Task: estimate the r2SCAN meta-GGA result for CaSrSe6 (space group P-4, no. 81).
Answer: lowest zone-center optical phonon frequency (negative if imaginary) 45.72 cm-1, direction-averaged optical dielectric constant 8.272 and n_avg (long-wavelength limit, mean over directions) 2.876